DFT results

We ran r²SCAN on Fe<sub>14</sub>CoGa (Cmmm, no. 65) and found that its energy above the hull (EAH) is 6 meV per atom, its cohesion energy is 4.62 eV atom⁻¹, its total density of states (TDOS) at E<sub>F</sub> is 0.45 per eV per atom, its γ<sub>bare</sub> is 17.1 mJ/(mol K²) and its mass per unit volume is 8.02 g/cm³.